{"compound": "NbRhIrCu", "space_group": "F-43m", "method": "r²SCAN", "E_above_hull [meV/atom]": 54, "E_coh per atom [eV/atom]": 6.12, "N(EF) [per eV per atom]": 0.18, "unrenormalized Sommerfeld coefficient γ0 [mJ/(mol K²)]": 1.68, "mass per unit volume [g/cm³]": 13.03, "E_form (SOC) [eV/atom]": -0.397}
{"compound": "Zr3Se", "space_group": "P4_2/n", "method": "r²SCAN", "E_above_hull [meV/atom]": 5, "E_coh per atom [eV/atom]": 5.69, "N(EF) [per eV per atom]": 0.66, "unrenormalized Sommerfeld coefficient γ0 [mJ/(mol K²)]": 6.24, "mass per unit volume [g/cm³]": 7.10}
{"compound": "Zr5Pb3Se", "space_group": "P6_3/mcm", "method": "r²SCAN", "E_above_hull [meV/atom]": 0.0, "E_coh per atom [eV/atom]": 5.06, "N(EF) [per eV per atom]": 0.35, "unrenormalized Sommerfeld coefficient γ0 [mJ/(mol K²)]": 7.56, "mass per unit volume [g/cm³]": 9.55, "E_form (SOC) [eV/atom]": -0.692}
{"compound": "Np2Pt2In", "space_group": "P4/mbm", "method": "r²SCAN", "E_above_hull [meV/atom]": 7, "E_coh per atom [eV/atom]": 5.47, "N(EF) [per eV per atom]": 0.69, "unrenormalized Sommerfeld coefficient γ0 [mJ/(mol K²)]": 8.10, "mass per unit volume [g/cm³]": 14.16, "E_form (SOC) [eV/atom]": -0.911}
{"compound": "Pr8B7Cl7", "space_group": "P-1", "method": "r²SCAN", "E_above_hull [meV/atom]": 0.0, "N(EF) [per eV per atom]": 0.24, "unrenormalized Sommerfeld coefficient γ0 [mJ/(mol K²)]": 12.3, "mass per unit volume [g/cm³]": 5.26}
{"compound": "MgRhCu2", "space_group": "I-4m2", "method": "r²SCAN", "E_above_hull [meV/atom]": 84, "E_coh per atom [eV/atom]": 3.88, "N(EF) [per eV per atom]": 0.41, "unrenormalized Sommerfeld coefficient γ0 [mJ/(mol K²)]": 3.92, "mass per unit volume [g/cm³]": 7.94}
{"compound": "ScFe6Si6", "space_group": "P6/mmm", "method": "r²SCAN", "E_above_hull [meV/atom]": 5, "E_coh per atom [eV/atom]": 5.00, "N(EF) [per eV per atom]": 0.38, "unrenormalized Sommerfeld coefficient γ0 [mJ/(mol K²)]": 11.7, "mass per unit volume [g/cm³]": 5.60}
{"compound": "HfZr2O", "space_group": "Pnna", "method": "r²SCAN", "E_above_hull [meV/atom]": 21, "E_coh per atom [eV/atom]": 6.63, "N(EF) [per eV per atom]": 0.42, "unrenormalized Sommerfeld coefficient γ0 [mJ/(mol K²)]": 3.96, "mass per unit volume [g/cm³]": 8.79, "E_form (SOC) [eV/atom]": -1.482}
{"compound": "ZrCrGe", "space_group": "P-62m", "method": "r²SCAN", "E_above_hull [meV/atom]": 59, "E_coh per atom [eV/atom]": 4.90, "N(EF) [per eV per atom]": 0.46, "unrenormalized Sommerfeld coefficient γ0 [mJ/(mol K²)]": 3.27, "mass per unit volume [g/cm³]": 7.05}
{"compound": "Zr2Pt2Bi", "space_group": "P4/mbm", "method": "r²SCAN", "E_above_hull [meV/atom]": 106, "E_coh per atom [eV/atom]": 5.86, "N(EF) [per eV per atom]": 0.54, "unrenormalized Sommerfeld coefficient γ0 [mJ/(mol K²)]": 6.35, "mass per unit volume [g/cm³]": 12.69, "E_form (SOC) [eV/atom]": -0.814}
{"compound": "La4Al3Sn", "space_group": "Pmm2", "method": "r²SCAN", "E_above_hull [meV/atom]": 48, "E_coh per atom [eV/atom]": 4.28, "N(EF) [per eV per atom]": 0.63, "unrenormalized Sommerfeld coefficient γ0 [mJ/(mol K²)]": 11.84, "mass per unit volume [g/cm³]": 5.12, "E_form (SOC) [eV/atom]": -0.566}
{"compound": "Pd7Ga", "space_group": "Fm-3m", "method": "r²SCAN", "E_above_hull [meV/atom]": 25, "E_coh per atom [eV/atom]": 4.18, "N(EF) [per eV per atom]": 1.35, "unrenormalized Sommerfeld coefficient γ0 [mJ/(mol K²)]": 25.44, "mass per unit volume [g/cm³]": 11.46}